Computed values

Within GGA-PBE, orthorhombic Hf3ZrO8 (Amm2, orthorhombic) is found to have a volume of the conventional unit cell of 271.3 Å³ and a number of formula units Z of 2.

NaCrSi2O6 pyroxene was studied in GGA-PBE, where its volume of the conventional unit cell equals 433.6 Å³ and its number of formula units Z equals 4.

orthorhombic Zr2TiGeO8 (Pmmm, orthorhombic) was studied in optPBE-vdW, where its volume of the conventional unit cell equals 142.3 Å³, its number of atoms in the cell equals 12 and its volume per atom equals 11.86 Å³.

Within r²SCAN, cubic MgPt (Pm-3m, cubic) is found to have a volume of the conventional unit cell (2 atoms) of 30.86 Å³ and a volume per atom of 15.43 Å³.

Cs2PbSnI6 (P4/m) was studied in PET-OMAD-S (machine-learned potential), where its volume of the conventional unit cell equals 459.0 Å³ and its number of formula units Z equals 1.

scheelite ScVO4 was studied in MACE-MPA-0 (machine-learned potential), where its volume of the conventional unit cell equals 261.1 Å³, its number of atoms in the cell equals 24 and its volume per atom equals 10.88 Å³.

Within GGA-PBEsol, orthorhombic Zr2PtC (Cmcm, orthorhombic) is found to have a volume of the conventional unit cell (Z = 4) of 250.1 Å³.

tetragonal PdAl2O4 (P4_2/mcm, tetragonal) was studied in r²SCAN, where its volume of the conventional unit cell equals 169.3 Å³, its number of atoms in the cell equals 14 and its volume per atom equals 12.09 Å³.

Within r2SCAN+rVV10, monoclinic Cs2TlGe2I7 (C2/m, monoclinic) is found to have a volume of the conventional unit cell of 1029 Å³, a number of atoms in the cell of 24 and a volume per atom of 42.88 Å³.

NbP (P63/mmc) was studied in r²SCAN, where its volume of the conventional unit cell (Z = 2) equals 63.70 Å³.

Within r²SCAN, hexagonal BaAuSn (P6_3/mmc, hexagonal) is found to have a volume of the conventional unit cell (Z = 2) of 193.2 Å³ and a volume per atom of 32.20 Å³.

Within PET-OMATPES (a learned potential that was trained on r2SCAN), at its own relaxed structure and not DFT's, Heusler Ni2NbGa is found to have a volume of the conventional unit cell (Z = 4) of 210.6 Å³.

Within PBE+D3(BJ), monoclinic GaVS2Se2 (Pm, monoclinic) is found to have a volume of the conventional unit cell (6 atoms) of 116.9 Å³ and a volume per atom of 19.48 Å³.

Within PET-OMAD-S (machine-learned potential), rhombohedral Si3Ge11 (R3m, rhombohedral) is found to have a volume of the conventional unit cell (hexagonal axes) of 927.5 Å³ and a number of atoms in the cell of 42.

Within r²SCAN, Li2Se (F-43m) is found to have a volume of the conventional unit cell of 199.1 Å³ and a number of formula units Z of 4.

orthorhombic LiEuPSe4 (Ama2, orthorhombic) was studied in GGA-PBEsol, where its volume of the conventional unit cell (28 atoms) equals 676.8 Å³.

orthorhombic CeAu4Si2 (Cmmm, orthorhombic) was studied in GGA-PBE, where its volume of the conventional unit cell (14 atoms) equals 267.2 Å³ and its volume per atom equals 19.09 Å³.

Within HSE, orthorhombic Ba2Cd3AgGe4 (C222, orthorhombic) is found to have a volume of the conventional unit cell of 492.3 Å³, a number of atoms in the cell of 20 and a volume per atom of 24.62 Å³.

MgCu2SnTeSe3 (Cm) was studied in GGA-PBEsol, where its volume of the conventional unit cell equals 399.0 Å³ and its number of formula units Z equals 2.

tetragonal ScAsSb (P4/nmm, tetragonal) was studied in SevenNet-0 (machine-learned potential), where its volume of the conventional unit cell equals 133.8 Å³ and its number of atoms in the cell equals 6.

Within PET-OMAD-S (machine-learned potential), monoclinic NaHSe (P2_1/m, monoclinic) is found to have a volume of the conventional unit cell of 112.5 Å³ and a number of formula units Z of 2.

Within r2SCAN+rVV10, monoclinic MnSnS4 (P2/m, monoclinic) is found to have a volume of the conventional unit cell (Z = 1) of 124.1 Å³.

Within BEEF-vdW, rhombohedral Zn2In2S5 (R3m, rhombohedral) is found to have a volume of the conventional unit cell (hexagonal axes, 27 atoms) of 626.4 Å³.

trigonal In4PAsSb2 (P3m1, trigonal) was studied in AM05, where its volume of the conventional unit cell equals 246.8 Å³ and its number of formula units Z equals 1.